Task: estimate the HSE06 result for Ti3Zn [Pm-3m].
Answer: theoretical band gap 0.0 eV

Q: What does r2SCAN+rVV10 give for ordered Cs₀.₅Li₀.₅YTe₂ [Cmcm]?
A: The mean Bader basin volume (Cs) is 36.6 Å³, the mean Bader basin volume (Li) is 3.7 Å³, the mean Bader basin volume (Y) is 17.0 Å³ and the mean Bader basin volume (Te) is 48.9 Å³.

Q: What does HSE06 give for Bi₂O₅S [P1]?
A: The theoretical band gap is 3.2 eV.

Q: What does r2SCAN give for Y6Co2Te [Immm]?
A: The volume is 26 Å³ per atom.

Task: estimate the r2SCAN+U result for CrCaAs₂O₇ [P2₁/c].
Answer: field gradient Vzz (Ca) 3.85 ×10²¹ V/m², field gradient's asymmetry (Ca) 0.70, quadrupole coupling size (Ca) 3.80 MHz, highest NQR line (Ca) 0.771 MHz, field gradient Vzz (Cr) -2.52 ×10²¹ V/m² and field gradient's asymmetry (Cr) 0.89

Q: What does PET-OMAD-S (machine-learned potential) give for Cd₂MgBeTe₄ [P-42m] (-0.8% equibiaxial strain in (001))?
A: The energy relative to the unstrained cell is 0.551 meV/atom and the mean in-plane stress, positive in tension is -0.381 GPa.

Q: What does r2SCAN give for ZrNbCu [P4/nmm]?
A: The resistivity times mean free path along worst axis is 19.0 ×10⁻¹⁶ Ω m².

Task: estimate the r2SCAN result for Y2MgPd2 [Immm].
Answer: states at the Fermi level 0.62 per eV per atom

Q: What does r2SCAN+rVV10 give for C16H14F2N2O2 [P-1]?
A: The electron mass (at 16° from [101]) is 3.5 m_e, the electron mass (at 20° from the normal to the ac plane) is 7.8 m_e and the electron mass (at 20° from the normal to the bc plane) is 37 m_e.

Q: What does r2SCAN give for Mn₂BaAsP [I4mm]?
A: The isochoric specific heat at 298 K is 0.332 J/(g K).

Q: What does r2SCAN+rVV10 give for Ag₂SrTe₂ [Pnma]?
A: The distance to the next valence band is 0.00 eV.

Task: estimate the HSE06 result for Na₈Sb₂Po [Immm].
Answer: theoretical band gap 0.8 eV

Task: estimate the r2SCAN with HSE06 band edges result for Y-site Fe (FeY) in BiYO₃ [R3c] (remark: further charges may be stable).
Answer: emission width at 300 K (hole capture at charge -1) 0.70 eV

Q: What does r2SCAN give for BaHfB₂O₆ [R-3c]?
A: The electron mass (in the ab plane) is 0.92 m_e and the electron mass (along c) is 2.9 m_e.

Task: estimate the r2SCAN+SOC result for p-type conduction in VBa₂N₃ [Cmce].
Answer: highest power factor over relaxation time (300 K) 6.6 ×10¹⁰ W/(m K² s), highest power factor over relaxation time (600 K) 16 ×10¹⁰ W/(m K² s) and highest power factor over relaxation time (900 K) 21 ×10¹⁰ W/(m K² s)

Q: What does r2SCAN give for Rh₄Ba₃Ge₁₆ [I4/mmm]?
A: The interband ε2 (0.5 eV) is 74, the interband ε2 (0.75 eV) is 47, the interband ε2 (1 eV) is 33, the interband ε2 (1.25 eV) is 23, the interband ε2 (1.5 eV) is 19 and the interband ε2 (2 eV) is 22.

Q: What does r2SCAN+rVV10 give for a monoclinic ZrTe₃(10-1)/cubic CaF₂(110) stack (remark: this method failed a lab check: work of separation)?
A: The work of separation is 0.333 J/m².

Q: What does PBEsol give for ZrCaSO₆ [P312]?
A: The elastic constant C33 is 124.0 GPa, the elastic constant C44 is 39.58 GPa, the Poisson's ratio (Hill average) is 0.305, the longitudinal speed of sound in a polycrystal is 6.793 km/s, the transverse speed of sound in a polycrystal is 3.596 km/s and the elastic Debye temperature is 522.9 K.

Task: estimate the HSE06+SOC result for holes in Cs2KRhF6 [Fm-3m] (remark: The holes are so heavy that they may hop rather than move in bands, which the calculation assumes).
Answer: Seebeck coefficient at 900 K (doping 1e+18 per cm³) 890 μV/K, Seebeck coefficient at 900 K (doping 1e+19 per cm³) 692 μV/K, Seebeck coefficient at 900 K (doping 1e+20 per cm³) 494 μV/K and Seebeck coefficient at 900 K (doping 1e+21 per cm³) 298 μV/K

Task: estimate the r2SCAN+rVV10 result for Pu₂MnK₃Se₆ [C2/m].
Answer: mean Bader basin volume (K) 21.3 Å³, mean Bader basin volume (Mn) 13.5 Å³, mean Bader basin volume (Pu) 20.8 Å³ and mean Bader basin volume (Se) 36.5 Å³

Q: What does EAM (force field) give for AuPd₂Fe [R-3m]?
A: The shear modulus (Hill average) is 44.79 GPa, the Young's modulus (Hill average) is 123.7 GPa, the elastic constant C11 is 252.4 GPa, the elastic constant C12 is 144.7 GPa, the elastic constant C13 is 128.0 GPa and the elastic constant C33 is 255.4 GPa.

Task: estimate the MPB, on r2SCAN with the gap of G0W0 from r2SCAN result for AgInTeS [I212121] (gap: G0W0, wavelength: 1310, height: 262).
Answer: least pitch of two waveguides at 1310 nm 1156 nm

Q: What does HSE06 give for Ag5Al2F12 [C2/m]?
A: The theoretical least direct gap is 2.07 eV.

Task: estimate the r2SCAN with HSE06 band edges result for the interface between TiP and 6H-SiC(0001) (remark: this method failed its lab check).
Answer: electron barrier 0.68 eV and hole barrier 2.23 eV